At the Boltzmann equation in PET-MAD, on a structure that the potential relaxed and DFT didn't level, HfO₂ (hafnium oxide) in Pbcn, no. 60 (temperature: 300, grain: 20) shows a proportion of lattice thermal conductivity due to interband phonon tunnelling at 300 K (Boltzmann transport, machine-learned interatomic potential) of 3.00 %, a four-phonon scattering fraction for heat-carrying phonons at 300 K (BTE, MLIP) of 3.0 %, a phonon mean free path at 50% cumulative lattice thermal conductivity at 300 K (BTE, machine-learning potential) of 36.2 nm, a lattice thermal conductivity along the a axis at 300 K from the Boltzmann transport equation with a machine learning interatomic potential of 14.46 W/(m K), a lattice thermal conductivity κb at 300 K from BTE calculations with an ML potential of 8.76 W/(m K) and a κL,c(300 K) from MLIP + phonon BTE of 14.43 W/(m K). When HfO2 (phase not stated) is measured, the thermal conductivity is 1.67 W/(m K) (311 K) and the thermal conductivity is 1.14 W/(m K) (298 to 698 K). According to r2SCAN, MgCd₂HgTe₄ in Pm, no. 6 (under 4 GPa) (remark: without LO-TO splitting) has a highest phonon wavenumber at q = 0 (without LO–TO splitting) of 282 cm⁻¹.